We ran r²SCAN on CaAg2In (P4/mmm, no. 123) and found that its unit cell volume (Z = 1) is 88.98 Å³. We ran HSE06 on Nb3Ru4Ag (I4/mmm) and found that its unit cell volume is 246.9 Å³ and its number of atoms in the cell is 16. We ran r²SCAN on CsMg4SnSb2 (P4/mmm, no. 123) and found that its unit cell volume (8 atoms) is 256.0 Å³. We ran LAK on YScAlN3 (P3m1, no. 156) and found that its unit cell volume (Z = 1) is 69.72 Å³ and its volume per atom is 11.62 Å³. We ran SevenNet-0 (machine-learned potential) on PdNi (R-3m) and found that its unit cell volume (hexagonal axes) is 80.65 Å³, its number of atoms in the cell is 6 and its volume per atom is 13.44 Å³. When MgMn3S4 (P-4m2) is calculated with LDA, the unit cell volume is 156.8 Å³ and the number of atoms in the cell is 8. When antiperovskite Mn4N (Pm-3m) is calculated with HSE06, the unit cell volume is 67.60 Å³, the number of atoms in the cell is 5 and the volume per atom is 13.52 Å³. We ran r2SCAN+rVV10 on KUBr6 (Cc) and found that its unit cell volume (32 atoms) is 1193 Å³. We ran r²SCAN on Sn5SSe3Te (I4mm) and found that its unit cell volume (20 atoms) is 567.7 Å³. When HfZr2Ni (Cmcm, no. 63) is calculated with r²SCAN, the unit cell volume (16 atoms) is 313.6 Å³ and the volume per atom is 19.60 Å³. When hexagonal WSi2 (P6422) is calculated with CHGNet 0.3.0 (machine-learned potential), the unit cell volume is 122.5 Å³ and the number of atoms in the cell is 9. When CaNi2AlSi (I-4m2, no. 119) is calculated with MACE-MPA-0 (machine-learned potential), the unit cell volume is 161.3 Å³ and the number of atoms in the cell is 10. When MgZn2O3 (P3m1) is calculated with PBEsol, the unit cell volume is 70.87 Å³ and the number of atoms in the cell is 6. When Tl2TiF6 (P-3m1, no. 164) is calculated with r²SCAN, the unit cell volume (Z = 1) is 144.2 Å³. When CuAgB2Se4 (I-4, no. 82) is calculated with HSE06, the unit cell volume (Z = 2) is 289.0 Å³. We ran r²SCAN on K3La(PO4)2 (P2_1/m, no. 11) and found that its unit cell volume (Z = 2) is 409.1 Å³. When Ir2AgCuAl2 (P4mm, no. 99) is calculated with PET-OMat-S (machine-learned potential), the unit cell volume (12 atoms) is 173.2 Å³. We ran SevenNet-0 (machine-learned potential) on cubic perovskite SrTaO3 (Pm-3m) and found that its unit cell volume (Z = 1) is 67.33 Å³ and its volume per atom is 13.47 Å³. We ran PET-OMat-S (machine-learned potential) on HfMoS5 (I4mm) and found that its unit cell volume is 488.7 Å³ and its number of formula units Z is 2. When Zn3Al2O6 (R3m, no. 160) is calculated with MACE-MPA-0 (machine-learned potential), the unit cell volume (hexagonal axes, 33 atoms) is 359.6 Å³. When Ga4P3N (P-43m) is calculated with LDA, the unit cell volume is 138.5 Å³ and the number of atoms in the cell is 8. We ran rev-vdW-DF2 on WN2H (P3m1) and found that its unit cell volume is 39.44 Å³ and its number of formula units Z is 1. We ran SCAN+rVV10 on CaLa2SnN (P4/mmm, no. 123) and found that its unit cell volume (5 atoms) is 126.5 Å³ and its volume per atom is 25.29 Å³. We ran optB86b-vdW on NaPbTe (P-3m1) and found that its unit cell volume (6 atoms) is 242.6 Å³. When YF3 (Pm-3m, no. 221) is calculated with PBEsol, the unit cell volume (Z = 1) is 81.23 Å³ and the volume per atom is 20.31 Å³. When KHgBr3 (Pm-3m, no. 221) is calculated with r²SCAN, the unit cell volume (Z = 1) is 172.0 Å³ and the volume per atom is 34.40 Å³. We ran TPSS on Pb6O (P-31c, no. 163) and found that its unit cell volume (14 atoms) is 378.6 Å³. When Ca2AuN (Cmcm, no. 63) is calculated with WC, the unit cell volume (16 atoms) is 305.8 Å³. We ran MACE-MPA-0 (machine-learned potential) on Hf2AuSi2 (P4/mbm) and found that its unit cell volume is 171.1 Å³ and its number of formula units Z is 2. We ran r²SCAN on CaLa3Rh (Pm-3m, no. 221) and found that its unit cell volume is 186.6 Å³ and its number of atoms in the cell is 5. We ran WC on Ag2In2GeO6 (C2/m, no. 12) and found that its unit cell volume (22 atoms) is 318.9 Å³. When TiNbO4 (I-4m2) is calculated with MACE-MPA-0 (machine-learned potential), the unit cell volume (Z = 2) is 150.0 Å³.